First-principles data

According to PET-OMat-S (machine-learned potential), HfRu₃Si₄ (No. 6) has a conventional cell volume of 121.7 Å³ and a number of atoms in the cell of 8. At the r2SCAN level, Ba₄Cu₃FeO₈ (No. 131) shows a conventional cell volume (32 atoms) of 492.2 Å³. At the optB88-vdW level, TaMoSTe3 (P3m1) shows a conventional cell volume (Z = 1) of 153.6 Å³. At the PBEsol level, PtNiGe (Pmmn) shows a conventional cell volume (Z = 2) of 82.01 Å³ and a volume per atom of 13.67 Å³. At the PBE+D3 level, hcp Tm (P63/mmc) shows a conventional cell volume of 58.28 Å³, a number of atoms in the cell of 2 and a volume per atom of 29.14 Å³. At the SevenNet-l3i5 (machine-learned potential) level, BiAlO3 (Pnma) shows a conventional cell volume (Z = 4) of 221.9 Å³. At the AM05 level, Y₂ScN₃ (No. 71) shows a conventional cell volume (12 atoms) of 160.3 Å³. At the r²SCAN+rVV10 level, Co₄RuWSi₄ (No. 65) shows a conventional cell volume of 241.4 Å³, a number of atoms in the cell of 20 and a volume per atom of 12.07 Å³. According to PET-OMat-S (machine-learned potential), HfVAu₄ (No. 123) has a conventional cell volume of 106.5 Å³, a number of atoms in the cell of 6 and a volume per atom of 17.75 Å³. At the PET-OMat-S (machine-learned potential) level, Zn₃SO₂ (No. 36) shows a conventional cell volume (24 atoms) of 350.2 Å³ and a volume per atom of 14.59 Å³. According to PET-OMat-S (machine-learned potential), Zn₃Ge (No. 139) has a conventional cell volume of 130.8 Å³ and a number of formula units Z of 2. According to r2SCAN, Mg2Mo2C (P-3m1) has a conventional cell volume (5 atoms) of 79.40 Å³ and a volume per atom of 15.88 Å³.